{"compound": "Sn2Ga2ZnAg7", "space_group": "Cmmm", "method": "r2SCAN", "spectral width of the hyperbolic regime [eV]": 0.00, "mean imaginary dielectric constant ε₂ due to interband transitions at wavelengths of 800 to 2500 nm": 43}
{"compound": "corundum (Al2O3)", "system": "O 1s XPS peak, reference: IrO2, in space group 136", "method": "r2SCAN", "binding energy with respect to the top of the valence band [eV]": 528.72, "chemical shift of the core level [eV]": -1.28, "initial-state shift [eV]": -4.09, "core-hole screening contribution to the binding energy shift [eV]": 2.80}
{"compound": "RhIr6Pt", "space_group": "P4/mmm", "method": "r2SCAN", "average volume per atom [Å³ per atom]": 14.3}
{"compound": "GaZnMgLiTe4", "space_group": "I-4", "method": "HSE06+D3", "average volume per atom [Å³ per atom]": 28.7}
{"compound": "SbSeO", "space_group": "I4/mmm", "method": "HSE06", "calculated Eg [eV]": 0.55}
{"compound": "LaCrSbO6", "space_group": "Cc", "method": "r²SCAN+U", "Sb 5s PDOS per atom integrated over occupied states": 0.7, "normalized first moment of the occupied Sb 5s projected density of states about the VBM [eV]": -7.84, "Sb 5p PDOS per atom integrated over occupied states": 1.0, "normalized first moment of the occupied Sb 5p projected density of states about the VBM [eV]": -4.77, "O 2p PDOS per atom integrated over occupied states": 4.9, "normalized first moment of the occupied O 2p projected density of states about the VBM [eV]": -2.63}
{"compound": "Sr2GaSbO6", "space_group": "I4/m", "method": "PBEsol", "static dielectric constant": 19.2, "measured": "Sr2GaSbO6 (tetragonal): static permittivity = 12.7 (at 1 MHz)"}
{"compound": "Pd2Ca2Si", "space_group": "Fdd2", "system": "(010) facet, Ca-terminated, with 2 Pd beneath", "method": "r2SCAN", "E_vac − EF [eV]": 2.59}
{"compound": "amorphous silicon-tellurium-selenium (36 at.% Si, 9 at.% Te and 55 at.% Se)", "method": "r²SCAN with HSE06's shift", "remark": "a learned potential made the glass", "index of refraction (n) for 1550 nm light": 2.230}
{"compound": "PaSc3Tl3S8", "space_group": "R-3m", "system": "temp. 300 K", "method": "r²SCAN+rVV10", "median MFP of heat-carrying phonons [nm]": 7.7, "median speed of heat-carrying phonons [km s⁻¹]": 1.6, "median τph (heat carriers) [ps]": 5.4}
{"compound": "Zn6PtIr", "space_group": "Pmm2", "method": "r2SCAN", "second-order elastic constant C44 [GPa]": 36.6, "second-order elastic constant C55 [GPa]": 50.7, "second-order elastic constant C66 [GPa]": 36.1}
{"compound": "Ca2Zn4GaSi3", "space_group": "P-4m2", "method": "r2SCAN", "Si 3p PDOS per atom integrated over occupied states": 3.9, "occupied Si 3p band center relative to the Fermi level [eV]": -3.19}